DFT results

MgCl2(0001)/MnPS3(001) heterojunction by r²SCAN+rVV10 with HSE06 band edges → band offset VBM(MgCl2) − VBM(MnPS3) -2.23 eV, band offset CBM(MgCl2) − CBM(MnPS3) 1.79 eV